Ba4S3Se in Cmmm, no. 65, point defect S(i), in the growth environment that most promotes this defect by r²SCAN+rVV10 with HSE06 band edges -> formation energy with Fermi level at valence band top (charge +2) 0.22 eV, formation energy with Fermi level at valence band top (charge +1) 0.57 eV, formation energy with Fermi level at valence band top (charge 0) 1.33 eV, formation energy with Fermi level at valence band top (charge -1) 4.08 eV, formation energy with Fermi level at valence band top (charge -2) 6.32 eV
HIOSr in P63mc, no. 186, at 1.5 gigapascals by hybrid DFT (HSE06) -> computed band gap 4.79 eV